We ran DD-RSH-CAM on a silver monovacancy in tetragonal Ag2AlBSe4 (space group I-4) (site 2c at 0 0.5 0.25) and found that its transition level above valence band (0/-1) is 0.12 eV and its transition level below conduction band (0/-1) is 2.67 eV.